Calculated properties

Cu2Ag5 (space group C2/m) / r²SCAN / density of states at the Fermi level 0.27 per eV per atom
Th2Se3 (dithorium triselenide) (space group Pnma, No. 62) / r²SCAN+rVV10 / density of states at the Fermi level 0.46 per eV per atom
Cu2PdTe4 (space group Imma, No. 74) / r²SCAN / density of states at the Fermi level 0.58 per eV per atom
SrCaRh (space group Pmma, No. 51) / r²SCAN / density of states at the Fermi level 0.49 per eV per atom
Ca2Zn (space group I4/mcm) / r²SCAN / density of states at the Fermi level 0.78 per eV per atom
La2Sc2Ge2H (space group I4/mmm, No. 139) / r²SCAN / density of states at the Fermi level 0.48 per eV per atom
Ca2Au3Ga5 (space group Ibam, No. 72) / r²SCAN / density of states at the Fermi level 0.38 per eV per atom
Pd4GeSe8 (space group R-3m, No. 166) / r²SCAN / density of states at the Fermi level 0.42 per eV per atom
Sc3Rh2Ge4 (space group C2/m, No. 12) / r²SCAN / density of states at the Fermi level 0.56 per eV per atom
Ca2RhN2 (space group I4/mmm, No. 139) / r²SCAN / density of states at the Fermi level 0.56 per eV per atom
Sc2Fe9Ga8 (space group R-3m, No. 166) / r²SCAN / density of states at the Fermi level 0.40 per eV per atom
NiAuAl4 (space group P4/mmm, No. 123) / r²SCAN / density of states at the Fermi level 0.34 per eV per atom
Sr2Au6ZnGe (space group C2/m) / r²SCAN / density of states at the Fermi level 0.31 per eV per atom
ordered FrMg0.5Zn1.5F6 (space group R-3m, No. 166) / r²SCAN / density of states at the Fermi level 0.27 per eV per atom
La4Zn2N (space group C2/m) / r²SCAN / density of states at the Fermi level 0.76 per eV per atom
TaMn3 (space group R-3m, No. 166) / r²SCAN / density of states at the Fermi level 0.86 per eV per atom
RhAl5 (space group Pmma, No. 51) / r²SCAN / density of states at the Fermi level 0.23 per eV per atom
Cu3Sn (space group P63/mmc, No. 194) / r²SCAN / density of states at the Fermi level 0.25 per eV per atom
TaV2Mo3 (space group P4/mmm, No. 123) / r²SCAN / density of states at the Fermi level 0.66 per eV per atom
V2RhPd2 (space group I4/mmm) / r²SCAN / density of states at the Fermi level 0.56 per eV per atom
Pd3Au2In4 (space group C2/m, No. 12) / r²SCAN / density of states at the Fermi level 0.28 per eV per atom
Y2Cu7Al (space group P-4m2, No. 115) / r²SCAN / density of states at the Fermi level 0.50 per eV per atom
SrMg2Sn4 (space group C2/c) / r²SCAN / density of states at the Fermi level 0.39 per eV per atom
Zr2Fe3Al (space group R-3m, No. 166) / r²SCAN / density of states at the Fermi level 0.78 per eV per atom